1. cubic KNbO3: LAK unit-cell volume 66.66 Å³, number of atoms in the cell 5
2. Ba2CdP2 (Cmc21): r2SCAN meta-GGA unit-cell volume 615.8 Å³, number of atoms in the cell 20
3. InGa4AlNP5 (Cm): r²SCAN0 unit-cell volume (Z = 2) 460.0 Å³, volume per atom 19.16 Å³
4. PbTiO4 (Cmmm): r²SCAN+rVV10 unit-cell volume (Z = 2) 144.8 Å³
5. La2NbRh3As4 (P-4m2): r2SCAN meta-GGA unit-cell volume 193.4 Å³, number of atoms in the cell 10
6. SnSe2 (P42/mnm): DFT (PBE) unit-cell volume 177.9 Å³, number of atoms in the cell 6
7. BaCa2Zn2 (Cmmm): HSE06 hybrid DFT unit-cell volume 348.8 Å³, number of atoms in the cell 10
8. Mg4O3F2 (C2/m): r2SCAN meta-GGA unit-cell volume (Z = 2) 185.7 Å³, volume per atom 10.32 Å³